compound	symmetry	system	theory	remark	result
Cd3Se2S	P3m1	-	DFT-HSE06	-	calculated smallest direct band-gap energy E_g,dir 1.59 eV
vacancy-ordered double perovskite cesium hafnium bromide	Fm-3m	same cell size and shape as Cs2HfCl6	HISS	-	calculated electronic band gap 4.86 eV
Ti3VN2	Cmcm	neutral v_N, N-rich chemical potentials	DFT-r2SCAN	-	ΔE_f 3.99 eV
Bi4Ge3O12(100) (I-43d) on top of GeAsSe(001) (Pnna)	-	-	r²SCAN+rVV10	-	ideal work of separation 0.16 J m-2; shortest nearest-neighbor distance across the interface 1.76 Å
ordered InGaSe2.5Te0.5	Cm	sheet, 2-layer-thick film	r²SCAN+D3(BJ)	doubtful	surface EA 5.93 eV
Pd3Co2	Cmmm	parallel magnetic moments	DFT-HSE06	-	density of states N(E) averaged over approximately E_F ± 0.4 eV 0.362 states/eV per atom; spin polarization ratio near the Fermi energy -40.04 %; max. atomic spin moment m_s 2.299 Bohr magnetons
NiCd3O4	Pmmm	-	DFT-r2SCAN	-	volumetric mass density 7.902 g/cm^3; mean nearest-neighbor separation 2.233 Å; lattice parameter a 3.227 Å; b 4.585 Å; unit-cell parameter c 6.533 Å; average nearest-neighbor distance at the 6-coordinate Ni site 2.207 Å
C10H8O6Zn	C2/c	-	r²SCAN+rVV10	-	first-neighbor distance r(H–C) 1.08 Å; first-neighbor distance r(C–O) 1.26 Å; smallest carbon–carbon separation d_min 1.39 Å; first-neighbor distance r(Zn–O) 1.95 Å
ordered Hf0.5Zr0.5Fe2	F-43m	-	DFT-r2SCAN	-	lightness (L*) 82; CIELAB red-green coordinate a* -2; colour coordinate b* 4; colour coordinate C* (CIELAB) 4
CuAsSe2	Pnma	-	r²SCAN+rVV10	-	average net Bader charge per Cu atom 0.43 e; average net Bader charge per As atom 0.55 e; average net Bader charge per Se atom -0.49 e
C16H16Cl2O2Sn	Cc	-	r²SCAN+rVV10	-	K/G 3.25; longitudinal speed of sound 3.11 km/s; transverse acoustic velocity 1.45 km/s; Debye-averaged speed of sound 1.64 km/s; Debye temperature (Θ_D) 219 K; glass limit of κ_lat 0.68 W m⁻¹ K⁻¹
zinc tetrafluoroberyllate	I41/amd	-	r²SCAN+U, scaled to measurement	-	Mn²⁺ emission energy (r2SCAN+U) 2.38 eV
C14 Laves phase TiFe2	P63/mmc	dilute Se solute	DFT-r2SCAN	it replaces Fe	solution enthalpy at the solid solubility limit 1.55 eV; relaxation volume ΔV_rel 2.9 Å³ per solute atom
InSb3(PO4)6	Pc	-	DFT-r2SCAN	-	average net Bader charge per In atom 2.18 e; average net Bader charge per Sb atom 3.30 e; average net Bader charge per P atom 3.91 e; average net Bader charge per O atom -1.48 e
GeSiN2O	Pc	F substituting for O (next to 1 Ge and 1 Si), 1 in 8	DFT-r2SCAN	-	net magnetic moment of the simulation cell (spin only) 1 Bohr magnetons; max. atomic spin moment m_s 0.182 Bohr magnetons
Rb3HgMn2Cl9	P-3m1	-	r²SCAN+U+rVV10	-	CBM effective mass 0.39 m_0